Computed values

CuPtRhFe in P4mm, no. 99 / r2SCAN / magnetic moment: 4.59 μB/formula unit
La5IrGe2N in Cmc21 / r2SCAN / total spin moment per formula unit: 0.62 μB
Co2Sc2O3Se2 in Immm / r2SCAN (remark: the magnetic order is undecided) / net magnetic moment: 6.00 μB/formula unit
C24H24MnN2O8 in P-1, no. 2 / r2SCAN+rVV10 / total spin moment: 5.00 μB/formula unit
VSe2 in R-3m / rev-vdW-DF2 / net moment: 0.67 μB/formula unit
Sc2Mn2S5 in P2/c, no. 13 / r2SCAN+rVV10 / net magnetic moment: 0.00 μB/formula unit
NiBi6Ca5O12Cl6 in Amm2, no. 38 / r2SCAN / magnetic moment: 0.00 μB per formula unit
Mo2CeNaO8 in I-4, no. 82 / r2SCAN (remark: the magnetic order is undecided) / net magnetic moment: 1.00 μB/formula unit